Simulation summary

PtTi₂ (I4/mmm) by PET-OMat-S (machine-learned potential) → shear modulus (Hill average) 59.73 GPa, Young's modulus (Hill average) 158.4 GPa, elastic constant C11 210.5 GPa, elastic constant C12 153.7 GPa, elastic constant C13 110.0 GPa, elastic constant C33 204.0 GPa
MoEuO₄Br (P-1) by DFT-r2SCAN → nearest neighbours (Mo–O) 1.74 Å, nearest neighbours (Eu–O) 2.31 Å, nearest neighbours (Eu–Br) 2.94 Å
Nb₂TaZrGe₂ (P4mm) by DFT-HSE06 → formation energy -0.6 eV per atom
bilayer with PtTeSe on top of SiH by r²SCAN+rVV10 → binding energy 8.81 meV/Å², spacing 2.704 Å, interface dipole 0.083 eV
MgBa₄Te₅ (I4/mmm) by DFT-r2SCAN (remark: without LO-TO splitting) → highest zone-center phonon 189 cm⁻¹
glassy 57HfO₂·43BaO by r²SCAN+rVV10 (remark: a learned potential made the glass) → density 7.23 g/cm³
Mn₂Rb₃Cl₇ (I4/mmm), (001) face, terminated by Cl over Rb, from the bulk band edges by r²SCAN+U+rVV10 → surface ionization energy 5.8 eV
Al₃Na₄Si₃O₁₂ (P-43n) by DFT-r2SCAN → rms displacement along one axis at 298 K (Na) 0.138 Å, rms displacement along one axis at 298 K (Al) 0.079 Å, rms displacement along one axis at 298 K (Si) 0.076 Å, rms displacement along one axis at 298 K (O) 0.102 Å
rhombohedral NiS(11-20) grown on monoclinic Te₂O₅(001) by r²SCAN+rVV10 (remark: this method failed a lab check: work of separation) → work of separation 0.77 J/m²
Pt₅YSi₂ (Immm) by DFT-r2SCAN → resistivity times mean free path along worst axis 25.7 ×10⁻¹⁶ Ω m²
AlSc₃O (Cmcm), (010) face, terminated by half a plane of O over Sc by DFT-r2SCAN → outer atoms move out from slab middle (O) -0.28 Å
ordered MgSn₀.₅Si₀.₅P₂ (I-4), V_Mg defect, site 2c at 0 0.5 0.25, in the growth that favours it most by r²SCAN with HSE06 band edges (remark: further charges may be stable) → formation energy with Fermi level at valence band top (charge -2) 4.87 eV
W₂Ta₃ (I4/mmm) by AM05 → density of states within about 0.2 eV of the Fermi level 0.876 states/eV per atom
BaGe2Te3Se2 (Fd-3m) by r²SCAN+rVV10 → volume 32 Å³ per atom
SnCr₂ZnO₆ (R3), (01-15) face, terminated by O over O and CrSn, from the bulk band edges by r²SCAN+U → surface ionization energy 6.4 eV
SrBa₂As₄ (Fdd2) by r²SCAN+rVV10 → field gradient Vzz (Ba) -3.88 ×10²¹ V/m², field gradient's asymmetry (Ba) 0.91, quadrupole coupling size (Ba) 22.1 MHz, highest NQR line (Ba) 12.5 MHz, field gradient Vzz (Sr) 5.75 ×10²¹ V/m², field gradient's asymmetry (Sr) 0.52
Fe₄Tm₃Ge₄ (Immm) by DFT-r2SCAN → volume 17 Å³ per atom
RuFeTaGe (F-43m) by DFT-r2SCAN → mean Bader charge (Ta) 1.19 e, mean Bader charge (Fe) -0.06 e, mean Bader charge (Ru) -0.96 e, mean Bader charge (Ge) -0.18 e
AlNb3(AsO4)6 (R3) by DFT-r2SCAN (remark: signs depend on the cell's orientation) → piezoelectric stress coefficient (e11) 0.02 C/m², piezoelectric stress coefficient (e14) -0.06 C/m², piezoelectric stress coefficient (e15) 0.09 C/m², piezoelectric stress coefficient (e22) 0.06 C/m², piezoelectric stress coefficient (e31) -0.06 C/m², piezoelectric stress coefficient (e33) -0.06 C/m²
V₄AmY₃O₁₆ (C222) by DFT-r2SCAN → magnetisation 0.22 T
Cs2Hg2PdCl8 (C2/m) by r²SCAN+rVV10 → electrons per atom (filled shells, Cs 5p) 6.0, band centre from the valence band top (filled shells, Cs 5p) -6.56 eV, electrons per atom (filled shells, Hg 5d) 9.9, band centre from the valence band top (filled shells, Hg 5d) -6.06 eV, electrons per atom (filled shells, Pd 4d) 8.8, band centre from the valence band top (filled shells, Pd 4d) -1.33 eV
BaZrN2 (P4/nmm) by r²SCAN+SOC → undoped conductivity over relaxation time (900 K) 0.0018 ×10¹⁸ per Ω m s
tetragonal BaTiO₃(110) grown on tetragonal CuInSe₂(110) by r²SCAN+rVV10 → work of separation 1.05 J/m², shortest distance across 2.25 Å, interface dipole -1.30 eV
Ba4PuN5 (I4) by DFT-r2SCAN → nearest neighbours (Pu–N) 2.05 Å, nearest neighbours (Ba–N) 2.72 Å
MgAl2Se4 (I-4) by DD-r²SCANH with spin-orbit coupling → calculated band gap 4.4 eV
Li6HgSn (R-3m) by DFT-r2SCAN → reflectance (450 nm) 22 %, reflectance (550 nm) 64 %, reflectance (633 nm) 70 %, reflectance (650 nm) 71 %
AlMg (P4/mmm), (100) face by r²SCAN+rVV10 → work function 4.0 eV
WLi₂Br₆ (R-3) by r²SCAN+U+rVV10 → mean Bader charge (Li) 0.91 e, mean Bader charge (W) 1.85 e, mean Bader charge (Br) -0.61 e
CaRbGeBr₅ (C2/c) by r²SCAN+rVV10 → formation energy -1.5 eV per atom
AuYOS (P222₁) by DFT-r2SCAN → distance to the next valence band 0.00 eV
W6Ni7 (R-3m), +1.5% biaxial strain in the (0001) plane, other dimensions held by DFT-r2SCAN → density of states within about 0.4 eV of the Fermi level 1.066 states/eV per atom, energy relative to the unstrained cell 11.64 meV/atom, mean in-plane stress, positive in tension 9.607 GPa
PtAcKO₃ (C2/m) by r²SCAN shifted to the HSE06 gap → refractive index at long wavelengths 2.14, electronic permittivity 4.58, refractive index at 589 nm 2.22, birefringence at long wavelengths 0.188, birefringence at 589 nm 0.239, onset of direct absorption at 1 per μm 3.48 eV